Simulation summary

[r²SCAN] Ca1 S3 Ti1 in #1: elastic constant (C11) = 102 GPa, elastic constant (C12) = 19.0 GPa, elastic constant (C13) = 11.7 GPa, elastic constant (C22) = 65.3 GPa, elastic constant (C23) = 25.9 GPa, elastic constant (C33) = 64.7 GPa
[r²SCAN] ordered Mg0.5Hg0.5S in #26: elastic constant (C11) = 84.0 GPa, elastic constant (C12) = 49.1 GPa, elastic constant (C13) = 43.2 GPa, elastic constant (C22) = 79.9 GPa, elastic constant (C23) = 42.3 GPa, elastic constant (C33) = 95.9 GPa
[r²SCAN] Ba1 Ge1 O5 Zr1 in #15 (remark: elastically unstable): elastic constant (C11) = 173 GPa, elastic constant (C12) = 62.7 GPa, elastic constant (C13) = 62.0 GPa, elastic constant (C22) = 250 GPa, elastic constant (C23) = 80.6 GPa, elastic constant (C33) = 187 GPa
[r²SCAN] Al2 Ge1 O5 in #63: elastic constant (C44) = 83.1 GPa, elastic constant (C55) = 159 GPa, elastic constant (C66) = 92.3 GPa
[r²SCAN+rVV10] Bi1 I1 Se1 in #62: elastic constant (C11) = 32.3 GPa, elastic constant (C12) = 10.5 GPa, elastic constant (C13) = 13.4 GPa, elastic constant (C22) = 54.8 GPa, elastic constant (C23) = 16.3 GPa, elastic constant (C33) = 25.9 GPa
[r²SCAN] Fe1 Li1 P1 in #129: elastic constant (C11) = 123 GPa, elastic constant (C12) = 10.6 GPa, elastic constant (C13) = 24.2 GPa, elastic constant (C33) = 103 GPa, elastic constant (C44) = 33.0 GPa, elastic constant (C66) = 67.6 GPa
[r²SCAN+U] Ba5 Mo2 O10 in #9: elastic constant (C11) = 108 GPa, elastic constant (C12) = 49.9 GPa, elastic constant (C13) = 56.8 GPa, elastic constant (C22) = 106 GPa, elastic constant (C23) = 63.6 GPa, elastic constant (C33) = 164 GPa
[r²SCAN] Ca2Mn2C3 in C2/m: elastic constant (C11) = 228 GPa, elastic constant (C12) = 52.6 GPa, elastic constant (C13) = 52.9 GPa, elastic constant (C22) = 182 GPa, elastic constant (C23) = 61.4 GPa, elastic constant (C33) = 174 GPa
[r²SCAN+rVV10] Cs1 Gd1 Hg1 Se3 in #63: elastic constant (C44) = 11.6 GPa, elastic constant (C55) = 19.9 GPa, elastic constant (C66) = 16.3 GPa
[r²SCAN] Be2Ge2AsP3 in C2: elastic constant (C46) = 0.0 GPa
[r²SCAN] B2 Co1 Ir1 Y1 in #119: elastic constant (C11) = 335 GPa, elastic constant (C12) = 119 GPa, elastic constant (C13) = 65.9 GPa, elastic constant (C33) = 187 GPa, elastic constant (C44) = 92.3 GPa, elastic constant (C66) = 168 GPa
[r²SCAN] GdIr2 in Fd-3m: elastic constant (C11) = 301 GPa, elastic constant (C12) = 163 GPa, elastic constant (C44) = 105 GPa
[r²SCAN] Sc3TaAl8 in R3m: elastic constant (C11) = 233 GPa, elastic constant (C12) = 46.7 GPa, elastic constant (C13) = 51.6 GPa, elastic constant (C33) = 223 GPa, elastic constant (C44) = 97.6 GPa, elastic constant (C14) = 5.7 GPa
[r²SCAN] As1 S1 Y1 in #62: elastic constant (C44) = 93.4 GPa, elastic constant (C55) = 44.3 GPa, elastic constant (C66) = 44.7 GPa
[r²SCAN] Ag1 Ba5 in #12: elastic constant (C11) = 23.1 GPa, elastic constant (C12) = 4.9 GPa, elastic constant (C13) = 5.4 GPa, elastic constant (C22) = 25.0 GPa, elastic constant (C23) = 3.0 GPa, elastic constant (C33) = 21.4 GPa
[r²SCAN] Sr7Cu44As23 in Fm-3m: elastic constant (C11) = 152 GPa, elastic constant (C12) = 68.3 GPa, elastic constant (C44) = 31.1 GPa
[r²SCAN+U] Cr1 O6 Ti1 Y1 in #9: elastic constant (C44) = 78.5 GPa, elastic constant (C55) = 67.9 GPa, elastic constant (C66) = 73.2 GPa, elastic constant (C15) = -18.0 GPa, elastic constant (C25) = 32.8 GPa, elastic constant (C35) = 9.1 GPa
[r²SCAN] LaRu2Ge2 in I4/mmm: elastic constant (C11) = 223 GPa, elastic constant (C12) = 109 GPa, elastic constant (C13) = 75.4 GPa, elastic constant (C33) = 171 GPa, elastic constant (C44) = 62.0 GPa, elastic constant (C66) = 92.3 GPa
[r²SCAN] Bi6 O12 Ru1 in #2: elastic constant (C44) = 34.7 GPa, elastic constant (C55) = 25.2 GPa, elastic constant (C66) = 28.0 GPa, elastic constant (C14) = 8.3 GPa, elastic constant (C15) = -1.3 GPa, elastic constant (C16) = 6.8 GPa
[r²SCAN] Ca4 N1 Pt1 in #15: elastic constant (C11) = 88.3 GPa, elastic constant (C12) = 25.2 GPa, elastic constant (C13) = 44.4 GPa, elastic constant (C22) = 76.3 GPa, elastic constant (C23) = 27.1 GPa, elastic constant (C33) = 84.5 GPa
[r²SCAN] Fe1 Ta1 Zr1 in #74: elastic constant (C44) = 77.9 GPa, elastic constant (C55) = 43.9 GPa, elastic constant (C66) = 71.7 GPa
[r²SCAN] Au2 Ca3 in #148: elastic constant (C15) = -1.0 GPa
[r²SCAN] Hf1 Sn6 Ta6 in #191: elastic constant (C11) = 274 GPa, elastic constant (C12) = 92.0 GPa, elastic constant (C13) = 51.6 GPa, elastic constant (C33) = 235 GPa, elastic constant (C44) = 73.3 GPa
[r²SCAN] HfZrFeGe2 in C2/m: elastic constant (C44) = 89.9 GPa, elastic constant (C55) = 77.0 GPa, elastic constant (C66) = 99.5 GPa, elastic constant (C15) = -8.3 GPa, elastic constant (C25) = 10.1 GPa, elastic constant (C35) = 8.2 GPa